Calculated properties

crystal  symmetry  method  net moment per formula unit [μB]
Al8Mn4Sc  I4/mmm, tetragonal  DFT-r2SCAN  0.00
WCuO3  P2/c, monoclinic  DFT-r2SCAN  0.00